With r2SCAN+rVV10, we obtain for TcH2Br6 (C2/c) a ΔE to next VB (same spin) of 0.00 eV.